{"formula": "Ge5Te2S8", "sg": "I-4", "xc": "r2SCAN, harmonic", "ratio of the lowest phonon gap's upper edge to its lower (1 if there is no gap) by r2SCAN": 1.13, "zero-point energy by r2SCAN [meV per atom]": 38.7, "vibrational entropy at 298 K by r2SCAN [J/(mol K)]": 482}
{"formula": "SrB2S4", "sg": "R-3", "xc": "r2SCAN meta-GGA", "vibrational entropy (50 K) [J/(mol K)]": 28.0, "vibrational entropy (100 K) [J/(mol K)]": 70.0, "vibrational entropy (200 K) [J/(mol K)]": 136.5, "vibrational entropy (298 K) [J/(mol K)]": 186.2, "vibrational entropy (600 K) [J/(mol K)]": 289.8, "vibrational entropy (1000 K) [J/(mol K)]": 374.5}
{"formula": "VSnPt2Se8", "sg": "C2/m", "case": "2D slab, 1 layer thick", "xc": "PBEsol+DMFT", "electronic heat capacity coefficient γ [mJ/(mol K²)]": 20.89}
{"formula": "Mg2TiGa", "sg": "P4/mmm", "xc": "r2SCAN meta-GGA", "energy above hull [meV/atom]": 85, "cohesive energy [eV/atom]": 2.91, "states at Fermi level [per eV per atom]": 0.22, "unenhanced Sommerfeld coefficient [mJ/(mol K²)]": 2.04, "density [g/cm³]": 3.84}